* Ti3CN2 (C2/c): phonons alone in r2SCAN, at 300 K mean free path of conduction electrons at 300 K with the r2SCAN meta-GGA 6.5 nm
* Ca2ZrN2 (P-3m1, No. 164): phonons alone in r2SCAN, at 300 K mean free path of conduction electrons at 300 K with the r2SCAN meta-GGA 15.2 nm
* Er2Hg3Ga (P3m1, No. 156): phonons alone in r2SCAN, at 300 K mean free path of conduction electrons at 300 K with the r2SCAN meta-GGA 4.6 nm